{"formula": "Ba1 O8 Pb1 Sc4", "sg": "Pm", "xc": "SevenNet-l3i5 (machine-learned potential)", "shear modulus (Hill average) [GPa]": 17.29, "Young's modulus (Hill average) [GPa]": 45.73, "Poisson's ratio (Hill average)": 0.323, "longitudinal speed of sound in a polycrystal [km/s]": 4.024, "transverse speed of sound in a polycrystal [km/s]": 2.059, "elastic Debye temperature [K]": 257.4}
{"formula": "Au3 B2 Y1", "sg": "P6/mmm", "xc": "SevenNet-0 (machine-learned potential)", "shear modulus (Hill average) [GPa]": 20.77, "Young's modulus (Hill average) [GPa]": 60.40, "elastic constant C11 [GPa]": 241.6, "elastic constant C12 [GPa]": 224.2, "elastic constant C13 [GPa]": 195.6, "elastic constant C33 [GPa]": 261.9}
{"formula": "C1 Cr1 N1 Nb1", "sg": "P4/mmm", "xc": "SevenNet-l3i5 (machine-learned potential)", "shear modulus (Hill average) [GPa]": 118.5, "Young's modulus (Hill average) [GPa]": 308.8, "Poisson's ratio (Hill average)": 0.303, "longitudinal speed of sound in a polycrystal [km/s]": 7.755, "transverse speed of sound in a polycrystal [km/s]": 4.124, "elastic Debye temperature [K]": 632.9}
{"formula": "CuSn2", "sg": "Fm-3m", "case": "on the lattice of IrSn2", "xc": "PBEsol", "shear modulus (Hill average) [GPa]": 12.84, "Young's modulus (Hill average) [GPa]": 36.61, "elastic constant C11 [GPa]": 127.1, "elastic constant C12 [GPa]": 58.84, "elastic constant C44 [GPa]": 5.74, "Poisson's ratio (Hill average)": 0.425}
{"formula": "Cs1 I2 K2 O1 Rb1", "sg": "I4mm", "xc": "N12", "shear modulus (Hill average) [GPa]": 4.28, "Young's modulus (Hill average) [GPa]": 11.19, "elastic constant C11 [GPa]": 23.70, "elastic constant C12 [GPa]": 9.08, "elastic constant C13 [GPa]": 3.46}
{"formula": "I5 Na4 Tl1", "sg": "Immm", "xc": "PET-MAD-S 1.6+D3(BJ) (machine-learned potential)", "shear modulus (Hill average) [GPa]": 9.35, "Young's modulus (Hill average) [GPa]": 24.05, "Poisson's ratio (Hill average)": 0.286, "longitudinal speed of sound in a polycrystal [km/s]": 2.630, "transverse speed of sound in a polycrystal [km/s]": 1.440, "elastic Debye temperature [K]": 147.1}
{"formula": "Ba1 Ca1 Cu4 O6", "sg": "P21/m", "xc": "r2SCAN", "shear modulus (Hill average) [GPa]": 24.59, "Young's modulus (Hill average) [GPa]": 64.59, "Poisson's ratio (Hill average)": 0.313, "longitudinal speed of sound in a polycrystal [km/s]": 4.173, "transverse speed of sound in a polycrystal [km/s]": 2.177}
{"formula": "N1 Pb2 Sb1 Zn1", "sg": "P21/m", "xc": "SevenNet-0 (machine-learned potential)", "shear modulus (Hill average) [GPa]": 4.96, "Young's modulus (Hill average) [GPa]": 13.98, "Poisson's ratio (Hill average)": 0.409, "longitudinal speed of sound in a polycrystal [km/s]": 2.038, "transverse speed of sound in a polycrystal [km/s]": 0.799, "elastic Debye temperature [K]": 90.66}
{"formula": "Ba2MgS3", "sg": "Immm", "xc": "PBEsol", "shear modulus (Hill average) [GPa]": 22.85, "Young's modulus (Hill average) [GPa]": 59.41, "Poisson's ratio (Hill average)": 0.300, "longitudinal speed of sound in a polycrystal [km/s]": 4.446, "transverse speed of sound in a polycrystal [km/s]": 2.377}
{"formula": "Al1 Ni1 Pd1 Ti1", "sg": "F-43m", "xc": "MACE-MPA-0 (machine-learned potential)", "shear modulus (Hill average) [GPa]": 27.61, "Young's modulus (Hill average) [GPa]": 77.86, "elastic constant C11 [GPa]": 149.6, "elastic constant C12 [GPa]": 141.4, "elastic constant C44 [GPa]": 73.63, "Poisson's ratio (Hill average)": 0.410}
{"formula": "Ir3 Pt4 W1", "sg": "I4/mmm", "xc": "PET-OMat-S (machine-learned potential)", "shear modulus (Hill average) [GPa]": 116.0, "Young's modulus (Hill average) [GPa]": 306.2, "elastic constant C11 [GPa]": 430.9, "elastic constant C12 [GPa]": 209.2, "elastic constant C13 [GPa]": 232.5, "elastic constant C33 [GPa]": 350.9}
{"formula": "Li2CdSiSe4", "sg": "I-42m", "xc": "LDA", "shear modulus (Hill average) [GPa]": 15.63, "Young's modulus (Hill average) [GPa]": 41.82, "elastic constant C11 [GPa]": 63.96, "elastic constant C12 [GPa]": 43.75, "elastic constant C13 [GPa]": 33.22, "elastic constant C33 [GPa]": 48.15}
{"formula": "C4H9Cl2F3O3PTeSb", "sg": "P21/c", "xc": "rVV10", "shear modulus (Hill average) [GPa]": 7.18, "Young's modulus (Hill average) [GPa]": 18.67, "Poisson's ratio (Hill average)": 0.299}
{"formula": "B1 Ga1 In1 P3", "sg": "Imm2", "xc": "PET-MAD-S 1.6 (machine-learned potential)", "shear modulus (Hill average) [GPa]": 55.12, "Young's modulus (Hill average) [GPa]": 138.5, "Poisson's ratio (Hill average)": 0.256, "Vickers hardness (empirical estimate) [GPa]": 8.323, "longitudinal speed of sound in a polycrystal [km/s]": 6.269, "transverse speed of sound in a polycrystal [km/s]": 3.589}